{"compound": "Ti2MnF9", "space_group": "P-3m1", "method": "PBEsol", "ΔEf [eV atom⁻¹]": -3.12}
{"compound": "Pd3AgCu3AuIn4", "space_group": "P3m1, trigonal", "method": "SevenNet-0 (machine-learned potential)", "ΔEf [eV atom⁻¹]": -0.19}
{"compound": "VSi2", "space_group": "I4/mmm, tetragonal", "method": "RPA@r2SCAN", "ΔEf [eV atom⁻¹]": -0.32, "experiment": "VSi2 (hexagonal, P6222): formation enthalpy = -125.6 kJ/mol"}
{"compound": "FeCo3Al2", "space_group": "P-3m1, trigonal", "method": "revTPSS", "ΔEf [eV atom⁻¹]": -0.43}
{"compound": "MoFe2ZnN", "space_group": "P4/mmm", "method": "r²SCAN", "ΔEf [eV atom⁻¹]": -0.10}
{"compound": "Hf5ZrN5", "space_group": "C2/m, monoclinic", "method": "r2SCANh", "ΔEf [eV atom⁻¹]": -1.75}
{"compound": "EuMgH4", "space_group": "Cmc21", "method": "r²SCAN", "ΔEf [eV atom⁻¹]": -0.49}
{"compound": "LaPdGa3", "space_group": "I-4m2", "method": "r2SCAN+rVV10", "ΔEf [eV atom⁻¹]": -0.78}
{"compound": "NbAu7", "space_group": "Fm-3m, cubic", "method": "PET-OMat-S (machine-learned potential)", "ΔEf [eV atom⁻¹]": 0.11}
{"compound": "Ba4BiTe2Br", "space_group": "I4/mmm, tetragonal", "method": "PET-OMat-S (machine-learned potential)", "ΔEf [eV atom⁻¹]": -1.64}
{"compound": "IrSiTe", "space_group": "P2_1/c, monoclinic", "method": "AM05", "ΔEf [eV atom⁻¹]": -0.53}
{"compound": "C16H19N2Sb", "space_group": "P-1", "method": "r2SCAN+rVV10", "ΔEf [eV atom⁻¹]": -0.05}